Computed values

La$_{2}$Pd$_{3}$As (Fmmm) by r²SCAN => ε$_{2}$ at 3 eV excluding the intraband (Drude) term 13, ε$_{2}$ at 5 eV excluding the intraband (Drude) term 7.8
epsilon-Cu$_{15}$Si$_{4}$, (111) facet by r²SCAN => molecular CO$_{2}$ adsorption energy (DFT, r2SCAN) -0.20 eV